Calculated properties

Calculations on P2S6ScTl in No. 43 with r2SCAN+rVV10 (remark: elastically unstable) yield a mass per unit volume of 3.05 g/cm³. Calculations on Pm-3m RuAl(100) on Cmc21 Ag2GeS3(110) with r2SCAN+rVV10 (remark: this method failed a lab check: work of separation) yield a W_sep of 3.94 J/m^2. Calculations on hafnium rhodium iridium germanide (Hf2RhIrGe2) in No. 26 with r²SCAN yield a ρλ figure of merit along the worst transport axis of 22.4 ×10⁻¹⁶ Ω m². With r2SCAN+rVV10, we obtain for the Pt-Ni-Cu-Al compound PtNiCuAl3 in No. 99 an electronic DOS in a window of about ±0.2 eV centered on the Fermi energy of 0.284 states/eV per atom, a ħω_p (directional average) of 6.319 eV, an unscreened plasma energy in the basal plane of 6.848 eV, a direction-averaged ρλ of 10.80 10⁻¹⁶ Ω m², an in-plane ρλ product of 9.487 10⁻¹⁶ Ω m² and a c-axis resistivity–mean free path product of 14.96 10⁻¹⁶ Ω m². With HSE06, we obtain for the (110) surface plane of Ba2F2O2 in No. 12 (BaF termination above O, from the bulk band edges) a surface ionization potential (IP) of 3.66 eV. Calculations on BaCl2O8 in No. 70 with r²SCAN yield a wavenumber of the most intense infrared band of 1184 cm-1, an infrared intensity I_IR of the strongest IR-active phonon of 1512 km/mol, a sum of infrared (IR) band intensities of 5135 km/mol and a highest polar LO phonon frequency of 1266 cm-1. With r2SCAN+rVV10, we obtain for barium zirconium sulfide (Ba3ZrS5) in No. 140 an energy above the convex hull of 63 meV atom⁻¹, an atomization energy per atom of 5.35 eV per atom and a mass per unit volume of 4.29 g/cm³. With r²SCAN, we obtain for F6O9Si2TiY4 in No. 63 a VB1–VB2 splitting of 0.09 eV. Calculations on CuGaSnS4 in I-4 with r²SCAN yield a K/G of 1.74, a v_l of 4.40 km s⁻¹, a transverse sound velocity of 2.51 km s⁻¹, a mean sound speed of 2.79 km s⁻¹, a Debye characteristic temperature of 297 K and a minimum lattice thermal conductivity κ_min of 0.67 W/m·K. With HSE06, we obtain for Zn on Al's site next to Zn on Al's site in wurtzite AlN in P63mc a complex binding energy (positive if bound) for p-type limit, E_F = E_v of 0.14 eV, a complex binding energy (positive if bound) for E_F = E_v + E_g/2 of -0.63 eV, a complex binding energy (positive if bound) for n-type limit, E_F = E_c of -0.63 eV and a complex binding energy (positive if bound) for neutral defects of 0.11 eV. Calculations on vanadium cobalt selenide (VCo3Se6) in No. 148 with PBEsol+DMFT yield a maximum dynamically screened moment of a d shell in the paramagnetic state of 1.784 μB and a largest instantaneous d-shell magnetic moment of 2.324 μB. With r²SCAN, we obtain for lithium manganese aluminum hydride (LiMnAlH6) in No. 14 a conduction-band density-of-states effective mass of 6.6 m₀, an effective DOS N_c (T = 300 K) of 4.2e+20 cm^-3, a spacing of the two lowest conduction bands in the spin channel of the CBM of 0.00 eV, a m_h of 15 m₀, a density-of-states mass m_d* for holes of 14 m₀ and a 300 K effective density of valence-band states N_V of 1.3e+21 cm^-3. With r2SCAN+rVV10, we obtain for La3YSe6 in P21/c a conduction-band density-of-states effective mass of 2.5 m₀, an effective DOS N_c (T = 300 K) of 1e+20 cm^-3, an energy separation to the next conduction band of 0.00 eV, a m_h of 0.67 m₀, a density-of-states mass m_d* for holes of 0.88 m₀ and a 300 K effective density of valence-band states N_V of 2.1e+19 cm^-3. With HSE06, we obtain for silver germanide (Ag7Ge) in No. 225 (+1% (001) biaxial strain) an electronic DOS in a window of about ±0.2 eV centered on the Fermi energy of 0.304 states/eV per atom. Calculations on CsKIBr in R3m with r2SCAN+rVV10 shifted to the HSE06 gap yield a threshold energy for direct absorption of 1 per micrometer of 4.96 eV, a calculated absorption onset relative to the band gap of 0.06 eV, a threshold energy for direct absorption of 10 per micrometer of 5.75 eV, a linear absorption coefficient (direct transitions, 589 nm) of 0.00 per μm and an ideal solar conversion efficiency of a 0.5 micron thick PV cell without phonon-assisted absorption of 0.0 %. With r²SCAN, we obtain for Gd and Ti on each other's sites in orthorhombic Gd2O5Ti (charge: 0) a formation energy of a close antisite pair of 2.97 eV. With r2SCAN+rVV10, we obtain for magnesium mercury selenide (MgHg4Se5) in No. 156 an average Bader volume per Mg atom of 7.0 Å3, an average Bader volume per Hg atom of 27.1 Å3 and an average Bader volume per Se atom of 33.8 Å3. Calculations on the Ba-Mg-Ag-Bi compound Ba2MgAg3Bi4 in No. 115 with r2SCAN+rVV10 yield a mass per unit volume of 8.25 g/cm³. With r2SCAN+rVV10, we obtain for tetragonal Si3W5 a mass per unit volume of 14.67 g/cm³, an E_compound − E_competing phases of 21 meV atom⁻¹, an atomization energy per atom of 7.22 eV per atom and a Fermi-level density of states of 0.46 per eV per atom. Measurements on Si3W5 (I4/mcm) find a density of 14.4 g/cm³ (298 K). Calculations on the Mn-Ru-In-Sn compound Mn3RuIn4Sn4 in No. 75 with PBEsol yield a net magnetization of 0.64 Bohr magnetons per atom. Calculations on electrons in magnesium scandium rhodium oxide (MgScRhO4) in No. 74 with HSE06 + SOC yield a largest ratio of power factor to scattering time at 300 K of 12 ×10¹⁰ W/(m K² s), a largest ratio of power factor to scattering time at 600 K of 35 ×10¹⁰ W/(m K² s) and a largest ratio of power factor to scattering time at 900 K of 57 ×10¹⁰ W/(m K² s). With r2SCAN with HSE06 band edges, we obtain for substitutional Ir (IrSi) in c-Si a free-to-bound emission linewidth at 300 K (electron capture in charge state +1) of 0.23 eV. Calculations on the Zr-Fe-Ni compound Zr2FeNi in No. 38 with r²SCAN yield a mass per unit volume of 7.24 g/cm³. Calculations on indium chromium fluoride (In2CrF6) in No. 2 (T/K = 300) with r2SCAN+U yield a frequency at which the normalised accumulated lattice thermal conductivity for 100 nm crystallites reaches 50% of 55 cm-1 and a frequency at which the normalised accumulated lattice thermal conductivity for 100 nm crystallites reaches 90% of 292 cm-1.